DFT results

Calculations on tetragonal K2Ti2Sb2O [I4/mmm, #139] with r2SCAN yield a unit cell volume of 337.3 Å³ and a number of atoms in the cell of 14.

Calculations on orthorhombic Al6P5As [C222, #21] with GFN1-xTB (tight binding) yield a unit cell volume (Z = 2) of 514.6 Å³.

With PBEsol, we obtain for monoclinic intermetallic Ca2Pt2In [C2/c, #15] a unit cell volume of 441.9 Å³, a number of atoms in the cell of 20 and a volume per atom of 22.09 Å³.

With r2SCAN, we obtain for tetragonal yttrium silver silicide (Y2AgSi2) [P4/mbm, #127] a unit cell volume of 208.6 Å³, a number of formula units Z of 2 and a volume per atom of 20.86 Å³.

Calculations on triclinic SrCaMg4Al4N8 [P1, #1] with SevenNet-0 (machine-learned potential) yield a unit cell volume of 224.5 Å³ and a number of formula units Z of 1.

With r²SCAN+rVV10, we obtain for cubic CsRbTlAsTe3 [P213, #198] a unit cell volume (28 atoms) of 1144 Å³.

Calculations on orthorhombic intermetallic Zn2Al [Cmmm, #65] with PBEsol yield a unit cell volume of 179.3 Å³ and a number of atoms in the cell of 12.

Calculations on rhombohedral intermetallic Ag2Zn3In3 [R32, #155] with r2SCAN yield a unit cell volume (hexagonal axes) of 457.4 Å³ and a number of formula units Z of 3.

With PBEsol, we obtain for Cs2PbSnCl6 [P4/m] a unit cell volume of 336.6 Å³, a number of formula units Z of 1 and a volume per atom of 33.66 Å³.

Calculations on LaHfNbO6 [Imm2] with r2SCAN yield a unit cell volume of 212.4 Å³, a number of formula units Z of 2 and a volume per atom of 11.80 Å³.

With SG4, we obtain for Ag8SF6 [R-3] a unit cell volume (hexagonal axes) of 701.6 Å³, a number of formula units Z of 3 and a volume per atom of 15.59 Å³.

With HSE06, we obtain for orthorhombic Mo2BC [Cmcm, #63] a unit cell volume of 162.1 Å³ and a number of formula units Z of 4.